DFT results

| compound | symmetry | functional | harmonic heat capacity C$_{V}$ at 298 K (r2SCAN) [J/(mol K)] |
|---|---|---|---|
| La2AgPO2 | P63/mmc | r²SCAN, harmonic, at constant volume | 135.0 |